First-principles data

## hexagonal diamond tin (P6₃/mmc, No. 194)
PBE results
conventional cell volume: 147.2 Å³
number of atoms in the cell: 4
volume per atom: 36.80 Å³

## Sn₃Si₃C₈ (R3m, No. 160)
PBEsol results
unit-cell volume (hexagonal axes): 509.1 Å³
number of formula units Z: 3

## Ni₂PBr (R3m, No. 160)
SevenNet-l3i5 (machine-learned potential) results
remark: doubtful: it relaxed to a cell whose proportions differ from the given one's by over 8%
unit cell volume (hexagonal axes, 12 atoms): 217.3 Å³

## Ag₂HgPbS₂Te₂ (Fmm2, No. 42)
SOGGA results
volume of the unit cell (32 atoms): 911.1 Å³

## K₃LiSb₄O₁₂ (R3, No. 146)
r²SCAN results
unit cell volume (hexagonal axes): 919.8 Å³
number of formula units Z: 3

## Ni₂Ge₂Se₃S (Fmm2, No. 42)
r²SCAN results
unit cell volume (32 atoms): 668.8 Å³

## Y₂In₂Se₅S (Cm, No. 8)
vdW-DF3-opt2 results
unit cell volume: 560.6 Å³
number of formula units Z: 2
volume per atom: 28.03 Å³

## Ti4Co5Ni (P4/mmm)
PBEsol results
unit cell volume (10 atoms): 121.2 Å³

## Sc₄GeSiN (Cmcm, No. 63)
r²SCAN results
unit cell volume: 508.5 Å³
number of formula units Z: 4

## CsRbTlInO₄ (P2/m, No. 10)
r2SCAN+D4 results
unit cell volume (Z = 1): 134.2 Å³

## NaMgSb (sodium magnesium antimonide) (P4/nmm, No. 129)
PBEsol results
unit-cell volume: 162.3 Å³
number of formula units Z: 2
volume per atom: 27.04 Å³

## LiGe (lithium germanide) (P4/mmm, No. 123)
PBEsol results
unit-cell volume: 30.54 Å³
number of atoms in the cell: 2
volume per atom: 15.27 Å³

## NbRuCN (P3m1, No. 156)
MACE-MPA-0 (machine-learned potential) results
conventional cell volume: 44.21 Å³
number of atoms in the cell: 4
volume per atom: 11.05 Å³

## Ca₃PBr₃ (Pm3̄m, No. 221)
r²SCAN results
cell volume V: 201.7 Å³
number of formula units Z: 1

## RuRh6Ga (P4/mmm)
r²SCAN results
unit cell volume: 109.7 Å³
number of atoms in the cell: 8
volume per atom: 13.71 Å³

## TiTaC₂ (titanium tantalum carbide) (R3̄m, No. 166)
MACE-MPA-0 (machine-learned potential) results
unit cell volume (hexagonal axes): 128.0 Å³
number of atoms in the cell: 12
volume per atom: 10.67 Å³

## In4AlP4As (R3m)
PET-OMAD-S+D3(BJ) (machine-learned potential) results
unit cell volume (hexagonal axes): 725.7 Å³
number of formula units Z: 3

## SrPbTa₂O₇ (strontium lead tantalum oxide) (C2, No. 5)
HSE06 results
unit cell volume (22 atoms): 397.3 Å³

## Zr₂MnIr₂CuAl₂ (P4̄m2, No. 115)
HSE03 results
unit-cell volume: 121.7 Å³
number of atoms in the cell: 8

## Ni₄GeSi₃ (Pm, No. 6)
PBE results
unit cell volume (8 atoms): 100.9 Å³
volume per atom: 12.62 Å³

## NaLi2Ag2 (P4/mmm)
r²SCAN results
unit cell volume: 107.6 Å³
number of formula units Z: 1

## KRb₃I₄ (potassium rubidium iodide) (Cmmm, No. 65)
SevenNet-0 (machine-learned potential) results
unit-cell volume: 815.7 Å³
number of formula units Z: 2

## HgCdSeS (Cc, No. 9)
r2SCAN+rVV10 results
unit cell volume: 431.0 Å³
number of atoms in the cell: 16
volume per atom: 26.94 Å³

## Rb4SnPbAs4 (I222)
r²SCAN results
unit-cell volume: 754.0 Å³
number of formula units Z: 2